Calculated properties

DFT (r2SCAN) run on Co2 Ni3 Pd1 (P3m1) finished: D(E) averaged from about 0.4 eV below to about 0.4 eV above EF = 1.069 states/eV per atom, degree of spin polarisation around EF = -73.47 %, maximum spin magnetic moment on a single atom = 2.092 μB
DFT (r2SCAN) run on Ba2 Cd1 Mg1 Se6 Zn2 (C2/m), biaxial ε∥ = -1.6%, (010) plane finished: lowest q = 0 optical phonon frequency ν_opt (minus sign if imaginary) = 42.84 1/cm, mean electronic dielectric constant ε∞ = 6.128, n∞ (orientational average) = 2.475